Compound, Space group, Method, Result
monoclinic ScAs5, "P21/m, #11", r2SCAN, cell volume V 268.6 Å³; number of atoms in the cell 12; volume per atom 22.38 Å³
hexagonal SnPtPd, "P63/mmc, #194", r2SCAN, cell volume V 102.2 Å³; number of atoms in the cell 6; volume per atom 17.04 Å³
trigonal RhRuLi7, "P3m1, #156", r2SCAN, cell volume V (9 atoms) 126.2 Å³
orthorhombic SrGeSb, "Cmcm, #63", r2SCAN, cell volume V 351.8 Å³; number of formula units Z 4
rhombohedral Ba4Se3, "R-3m, #166", HSE06, "cell volume V (hexagonal axes, Z = 3) 878.8 Å³; volume per atom 41.85 Å³"
cubic CdSrO2, "Fd-3m, #227", r2SCAN, cell volume V 951.7 Å³; number of formula units Z 16
hexagonal tin dioxide (SnO2), "P63/mmc, #194", PBEsol, cell volume V (Z = 4) 346.0 Å³
monoclinic HgF2·H2O, "P21/m, #11", r2SCAN+rVV10, cell volume V 124.8 Å³; number of atoms in the cell 12
orthorhombic Ir3Ru, "Pmmm, #47", vdW-DF-cx, cell volume V 55.95 Å³; number of formula units Z 1
monoclinic Ga3N2Sb, "Cm, #8", r2SCAN, cell volume V (24 atoms) 389.1 Å³
monoclinic Zn3H2Cl4, "C2, #5", r2SCAN, cell volume V (Z = 2) 386.3 Å³
orthorhombic silver selenide (Ag2Se), "Pbcm, #57", r2SCAN, cell volume V (12 atoms) 272.9 Å³; volume per atom 22.74 Å³
trigonal Ta3Hf2N4, "P-3m1, #164", SevenNet-0 (machine-learned potential), cell volume V (9 atoms) 109.5 Å³
orthorhombic GaAgSiS4, "I222, #23", HSEsol, cell volume V (Z = 2) 318.4 Å³; volume per atom 22.74 Å³
FeAl, Imma, r2SCAN+rVV10, cell volume V (Z = 4) 101.1 Å³
monoclinic BeBaSiO4, "Cm, #8", r2SCAN, cell volume V (14 atoms) 191.4 Å³
cubic Fe4CoZnO8, "F-43m, #216", r2SCAN+U, cell volume V (56 atoms) 604.2 Å³
hexagonal Zr2Hf, "P6/mmm, #191", SevenNet-0 (machine-learned potential), cell volume V 68.47 Å³; number of atoms in the cell 3
Cu2SnS3, Cc, PBE, cell volume V 494.2 Å³; number of atoms in the cell 24
tetragonal thallium gallium diselenide (TlGaSe2), "I4/mcm, #140", r2SCAN+rVV10, cell volume V 413.4 Å³; number of formula units Z 4
Mo2GaC, R3m, PBEsol, "cell volume V (hexagonal axes, 12 atoms) 155.1 Å³"
orthorhombic BeMnB, "Cmcm, #63", r2SCAN, cell volume V 95.28 Å³; number of formula units Z 4
cubic potassium tetracyanocadmate (K2Cd(CN)4), "Fd-3m, #227", r2SCAN, cell volume V 2129 Å³; number of atoms in the cell 88
cuspidine-type Al2Er4O9, -, r2SCAN, cell volume V 788.4 Å³; number of formula units Z 4; volume per atom 13.14 Å³